Within r2SCAN+rVV10, Pnma Cr3C(001) on Fm-3m CaO(100) (remark: this method failed a lab check: work of separation) is found to have a work of separation of 1.27 J/m².

Within r2SCAN+rVV10, a R-3m PtCoO2 (01-12)/I41/amd YPO4 (100) junction (remark: this method failed a lab check: work of separation) is found to have a work of separation of 1.36 J/m².

Within r2SCAN+rVV10, the Ir (111)/corundum-structured Ga2O3 (11−20) interface (remark: this method failed a lab check: a work of adhesion's change between two substrates) is found to have a work of separation of 1.84 J/m², a work of adhesion (at most twice the metal's surface energy) of 1.84 J/m² and a contact angle of 112 degrees.

Within r2SCAN+rVV10, a Pm-3m LaMg (111)/P63/mmc MoS2 (0001) junction (remark: this method failed a lab check: work of separation) is found to have a work of separation of 1.32 J/m².

P21/c Sr2B2O5(001) on P63/mmc WS2(0001) was studied in r2SCAN+rVV10, where its work of separation equals 0.364 J/m², its shortest distance across equals 3.03 Å and its interface dipole equals -0.371 eV.

P-3m1 Sb2Te(0001) on Pnma NiGe(001) was studied in r2SCAN+rVV10, where its work of separation equals 1.03 J/m², its shortest distance across equals 2.51 Å and its contact potential equals -0.250 eV.

Within r2SCAN+rVV10, P63/mmc Ti2AlC(0001) on P42/nmc Nb4O5(101) is found to have a work of separation of 3.31 J/m², a shortest distance across of 1.98 Å and a contact potential of 1.51 eV.

a Fm-3m KI (110)/I-42d CuInSe2 (110) junction was studied in r2SCAN+rVV10, where its work of separation equals 0.27 J/m², its shortest distance across equals 2.96 Å and its interface dipole equals -1.29 eV.